First-principles data

NiCoSe3 (Cmc21) by PBEsol+DMFT → γel 9.105 mJ/(mol K²)
CoNiCd2 (P4/mmm) by PBEsol+DMFT → γel 59.40 mJ/(mol K²)
TiPdIn (P-62m), (10-10) surface, 11.0 Å film by PBEsol+DMFT → γel 10.677 mJ/(mol K²)
Mo2C (P-3m1) by PBEsol+DMFT → γel 3.672 mJ/(mol K²) [measured: Mo2C (α-Mo2C, orthorhombic, carbon ordered, Pbcn): Sommerfeld coefficient = 6.81 mJ/(mol K²)]
CoGa2Al6 (Immm), (001) surface, 12.4 Å film by PBEsol+DMFT → γel 10.278 mJ/(mol K²)
HfPd2Te6 (R-3) by PBEsol+DMFT → γel 11.997 mJ/(mol K²)
Pt3Cu, film, in (110) orientation,, about 10 Å thick ({100} on the underlying cubic axes), with Ti for the outermost Pt by PBEsol+DMFT → γel 18.432 mJ/(mol K²)
AlB2-type CrB2, +1.5% biaxial strain in the (11-20) plane by PBEsol+DMFT → γel 20.328 mJ/(mol K²) [measured: unstrained CrB2 (P6/mmm): Sommerfeld coefficient = 13.59 mJ/(mol K²)]
NbFeIrAl (F-43m), (110) surface, 8.6 Å film by PBEsol+DMFT → γel 22.116 mJ/(mol K²)
CoPd2PtS6 (R-3), on the lattice of CoPd2PtSe6 by PBEsol+DMFT → γel 22.30 mJ/(mol K²)
Fe (111) surface (Fm-3m), 9.8 Å film by PBEsol+DMFT → γel 10.84 mJ/(mol K²)
ordered NbGa0.5Al1.5 (R-3m) by PBEsol+DMFT → γel 4.323 mJ/(mol K²)